First-principles data

Y2Ga2Se (#166) by PBEsol => electronic density of states near the Fermi level (within about 0.2 eV) 0.243 states/eV per atom
TaCr2 (Fd-3m) by r²SCAN => electronic density of states near the Fermi level (within about 0.2 eV) 0.864 states/eV per atom, Hill shear modulus 78.50 GPa, isotropic Young's modulus in the Voigt–Reuss–Hill (VRH) scheme 214.2 GPa, elastic stiffness constant C11 346.7 GPa, elastic stiffness constant C12 222.0 GPa, elastic stiffness constant C44 91.59 GPa
Au2In (#227) by r²SCAN (remark: doubtful) => electronic density of states near the Fermi level (within about 0.2 eV) 0.429 states/eV per atom
FeCo2Ge (#123), +0.8% equibiaxial strain in (001) by PBEsol => electronic density of states near the Fermi level (within about 0.2 eV) 0.757 states/eV per atom, average vF 2.621 10⁵ m/s, spin polarisation in the vicinity of the Fermi level -52.18 %, maximum local spin moment 2.720 μ_B, magnetocrystalline anisotropy per atom (positive favours an easy axis over an easy plane) -0.054 meV/atom, magnetocrystalline anisotropy constant K (K > 0 for an easy axis) -0.762 MJ/m³
TaNbSn (#107) by HSE12s => electronic density of states near the Fermi level (within about 0.2 eV) 0.344 states/eV per atom, average vF 5.682 10⁵ m/s
Ni3In2Se2 (R-3m) by PBEsol => electronic density of states near the Fermi level (within about 0.2 eV) 0.538 states/eV per atom
LaPdIn (#187) by HSE06 => electronic density of states near the Fermi level (within about 0.2 eV) 0.780 states/eV per atom, average vF 4.587 10⁵ m/s
ErScO2 (R-3m) by HSE06 => electronic density of states near the Fermi level (within about 0.2 eV) 0.809 states/eV per atom, spin polarisation in the vicinity of the Fermi level -84.06 %, maximum local spin moment 2.675 μ_B
Mn2RuAuSb2 (#115), uniaxial [110] strain of +1% by PBEsol => electronic density of states near the Fermi level (within about 0.2 eV) 0.507 states/eV per atom, spin polarisation in the vicinity of the Fermi level 55.43 %, maximum local spin moment 3.586 μ_B, strain energy 0.336 meV/atom, uniaxial stress (tension positive) 0.582 GPa
ZrTa3Si2 (#42) by r²SCAN => electronic density of states near the Fermi level (within about 0.2 eV) 0.554 states/eV per atom, mean ρ0 × λ over crystal directions 14.59 10⁻¹⁶ Ω m²
Ti4Ag3Hg (I4/mmm) by LDA => electronic density of states near the Fermi level (within about 0.2 eV) 1.240 states/eV per atom
Fe2Pt2Ni5, (100) film, about 12 Å thick (on the ordered crystal's own axes), with Pd for the outermost Ni by HISS => electronic density of states near the Fermi level (within about 0.2 eV) 0.280 states/eV per atom, spin polarisation in the vicinity of the Fermi level -5.68 %, maximum local spin moment 3.332 μ_B